| Compound | Space group | Method | Result |
|---|---|---|---|
| AgNiBr₄ | #10 | hybrid DFT (HSE06) | calculated band gap 0.0 eV |
| NaLiMnO₃ | #12 | r²SCAN+U | ΔE to next VB (same spin) 0.00 eV |
| YCo2Zn | R3m | PET-OMat-S (machine-learned potential) | E_f -0.2 eV per atom |
| HoAlO3 | Pnma | DFT (r2SCAN) | second-order elastic constant C11 330 GPa; second-order elastic constant C12 144 GPa; second-order elastic constant C13 138 GPa; second-order elastic constant C22 365 GPa; second-order elastic constant C23 149 GPa; second-order elastic constant C33 396 GPa |